Task: estimate the GGA-PBEsol result for the (100) surface of CaRhNiSi$_{2}$ (space group #119) (d$_{slab}$ = 5.9 Å).
Answer: surface energy per unit area 1.63 J m⁻²